hexagonal RhAcP [P63/mmc, #194] by r²SCAN+rVV10 => conventional cell volume (Z = 2) 131.5 Å³, volume per atom 21.92 Å³
orthorhombic NpLaO2Te [Cmcm, #63] by DFT (r2SCAN) => volume of the conventional unit cell (Z = 4) 431.6 Å³
tetragonal Cd5HfSc4 [P4/mmm, #123] by DFT (r2SCAN) => cell volume (Z = 1) 216.1 Å³, volume per atom 21.61 Å³
triclinic C16H14O7 [P-1, #2] by r²SCAN+rVV10 => unit cell volume 707.4 Å³, number of atoms in the cell 74, volume per atom 9.560 Å³
Al2Ga2Sb3As [P3m1] by SCAN+rVV10 (remark: doubtful: the cell isn't fully relaxed) => unit cell volume 216.9 Å³, number of formula units Z 1
orthorhombic InCuTe2 [Pmn21, #31] by PET-OMat-S+D3(BJ) (machine-learned potential) => unit cell volume 238.5 Å³, number of formula units Z 2
trigonal PdNa2C2 [P-3m1, #164] by DFT (PBEsol) => cell volume 89.56 Å³, number of atoms in the cell 5
cubic Pd [Fm-3m, #225] by DFT-LDA => conventional cell volume 56.74 Å³, number of atoms in the cell 4, volume per atom 14.18 Å³